Computed values

Compound & Symmetry & Method & Enthalpy of formation [eV/atom] \\
\hline
Ge$_{5}$P$_{12}$Se$_{5}$ & P2$_{1}$/m, no. 11 & r²SCAN+rVV10 & -0.04 \\